crystal	space group	theory	incompressibility [GPa]
MgNi₂	Pnma	MACE-MPA-0 (machine-learned potential)	110
ScOsP	Ima2	DFT (r2SCAN)	206